{"formula": "K2AsP2", "sg": "Fmmm, no. 69", "xc": "optB86b-vdW", "unit-cell volume (Z = 8) [Å³]": 1156, "volume per atom [Å³]": 28.90}
{"formula": "Al3CrSc3Ge2", "sg": "P-62m, no. 189", "xc": "r2SCAN", "unit-cell volume [Å³]": 158.8, "number of formula units Z": 1, "volume per atom [Å³]": 17.64}